First-principles data

crystal & space group & case & functional & remark & maximum zone-center phonon frequency (no LO-TO splitting) [cm⁻¹] \\
\hline
Ba2BiAlO6 & Fm-3m & - & r2SCAN & without LO-TO splitting & 680 \\
MgTiCu$_2$ & P4/mmm & - & PBEsol & without LO-TO splitting & 279 \\
Sc$_4$RhAg$_3$ & P4/mmm & - & PET-OMAD-S (machine-learned potential) & without LO-TO splitting & 253 \\
Na$_2$LiCoH$_6$ & P$\bar{3}$m1 & - & MACE-MPA-0 (machine-learned potential) & without LO-TO splitting & 1782 \\
Cs2Al2As2S & C2/m & at 6 GPa & B3LYP & without LO-TO splitting & 455 \\
CaGaAlS$_4$ & P4/nbm & at the lattice parameters of SrGaAlS$_4$ & PET-OMAD-S (machine-learned potential) & without LO-TO splitting & 474 \\
bismuthinite (Bi2S3) & Pnma & - & vdW-DF3-opt2 & without LO-TO splitting & 286 \\
SrAuGa$_3$ & I4mm & - & PBEsol & without LO-TO splitting & 202 \\